First-principles data

monoclinic Ga₄InN₃Sb₂ (space group Cm, monoclinic) by SevenNet-0 (machine-learned potential) => bulk modulus 17 GPa
KSn2As2 (space group P63/mmc) by DFT-r2SCAN => bulk modulus 36 GPa